Calculated properties

Formula & Space group & Case & Functional & Remark & Result \\
\hline
Mg3In4Al & I4/mmm & - & r2SCAN & - & electrons per atom (filled shells, In 5s) 1.4; band centre from the Fermi level (filled shells, In 5s) -5.32 eV; electrons per atom (filled shells, In 5p) 2.5; band centre from the Fermi level (filled shells, In 5p) -3.30 eV; electrons per atom (filled shells, Al 3p) 2.1; band centre from the Fermi level (filled shells, Al 3p) -3.76 eV \\
Sr$_3$AlAs$_3$ & Cmce, orthorhombic & vacancy on the Al sublattice, at the allowed chemical potentials that minimize its formation energy & r²SCAN+rVV10 with HSE06 band edges & further charges may be stable & formation energy with Fermi level at valence band top (charge +3) 1.23 eV; formation energy with Fermi level at valence band top (charge +2) 1.48 eV; formation energy with Fermi level at valence band top (charge +1) 1.72 eV; formation energy with Fermi level at valence band top (charge 0) 2.20 eV; formation energy with Fermi level at valence band top (charge -1) 2.42 eV; formation energy with Fermi level at valence band top (charge -2) 2.96 eV \\
CaNi$_5$In$_7$ & Imm2, orthorhombic & - & r2SCAN & - & field gradient Vzz (Ca) 0.72 ×10²¹ V/m²; field gradient's asymmetry (Ca) 0.26; quadrupole coupling size (Ca) 0.713 MHz; highest NQR line (Ca) 0.152 MHz \\
Ca$_3$Zn$_2$Si$_3$ & Cmcm, orthorhombic & - & r2SCAN & - & plasma frequency 2.52 eV; rms Fermi velocity 4.11 ×10⁵ m/s; resistivity times mean free path 36.4 ×10⁻¹⁶ Ω m²; lowest plasma frequency 1.60 eV; highest plasma frequency 3.29 eV; resistivity times mean free path along best axis 26.0 ×10⁻¹⁶ Ω m² \\
C4H14F6N2O6P2U2 & P21/c & - & r²SCAN+rVV10 & - & formation energy -1.57 eV per atom \\
CsScGeBr$_6$ & P312, trigonal & - & r²SCAN+rVV10 & - & electron density of states mass 27 m_e; effective density of conduction states at 300 K 3.6e+21 per cm³; distance to the next conduction band 0.00 eV; hole mass 12 m_e; hole density of states mass 19 m_e; effective density of valence states at 300 K 2e+21 per cm³ \\
MoCr$_2$MnAl$_2$ & P4mm, tetragonal & - & r²SCAN+SOC & - & magnetic anisotropy constant -0.18 MJ/m³; magnetic anisotropy energy -0.032 meV per magnetic atom; spin magnetisation 0.16 T \\
ScMg$_2$Sn & P4/mmm, tetragonal & - & r2SCAN & - & states at the Fermi level per eV per atom of its element (Sc 3d) 0.88; states at the Fermi level per eV per atom of its element (Sn 5s) 0.002; states at the Fermi level per eV per atom of its element (Sn 5p) 0.13 \\